Computed values

When cesium potassium magnesium fluoride (Cs3K3Mg5F16) (space group No. 107) is calculated with r2SCAN+rVV10, the cell volume V is 768.4 Å³, the number of atoms in the cell is 54 and the volume per atom is 14.23 Å³.